## molybdenum arsenide Mo$_{4}$As$_{3}$ (space group No. 12), compare: mixture
BEEF-vdW against the same mixture relaxed again results
energy in BEEF-vdW above the mixture of its competing phases: 144 meV per atom

## hafnium boride Hf$_{3}$B (space group No. 62), compare: mixture
BEEF-vdW against the same mixture relaxed again results
energy in BEEF-vdW above the mixture of its competing phases: 20 meV per atom